First-principles data

ZnSnP2O7 in P-1
functional: r²SCAN
electron effective mass: 2.50 m_e

K3UO4 in P2/c
functional: r²SCAN+U
electron effective mass: 15.00 m_e

rhombohedral PtZnLa2O6 in R-3, rhombohedral
functional: r²SCAN
electron effective mass: 1.20 m_e

tetragonal AgLaTe2 in P-421m, tetragonal
functional: r²SCAN+rVV10
electron effective mass: 0.38 m_e

Ba2SiO4 in P21/m, -3.6% biaxial strain in the (100) plane
functional: r²SCAN
electron effective mass: 1.04 m_e

trigonal Zn2BeSeTe2 in P3m1, trigonal
functional: PBEsol+D3(BJ)
electron effective mass: 0.12 m_e

monoclinic ordered GeS0.4Te0.6 in Cm, monoclinic
functional: r²SCAN
electron effective mass: 0.22 m_e

Pb3Mg2Se2Te3 in R3m
functional: GGA-PBEsol
electron effective mass: 0.20 m_e

monoclinic Zn5CdSTe3Se2 in Pm, monoclinic
functional: TASK
electron effective mass: 0.17 m_e

orthorhombic CaSr2BaS4 in Cmmm, orthorhombic
functional: r²SCAN+D3(BJ)+SOC
remark: doubtful
electron effective mass: 0.43 m_e

CsNa2Li4B7O14 in P-1
functional: r²SCAN
electron effective mass: 0.72 m_e

orthorhombic Li8Sb2Te in Immm, orthorhombic
functional: r²SCAN
electron effective mass: 0.39 m_e

monoclinic GaYSc2N4 in C2/m, monoclinic
functional: HSE06
electron effective mass: 0.35 m_e

monoclinic ScLu15O24 in C2, monoclinic
functional: r²SCAN
electron effective mass: 0.47 m_e

tetragonal MoLa2O5 in I4/m, tetragonal
functional: r²SCAN+U
electron effective mass: 2.40 m_e

rhombohedral ScTlTe2 in R-3m, rhombohedral
functional: r²SCAN+rVV10
electron effective mass: 0.87 m_e